## orthorhombic Sc₃SeS₂ (Immm, #71)
PBEsol, harmonic, at constant volume results
harmonic Cv(298 K) from PBEsol: 136.8 J/(mol K)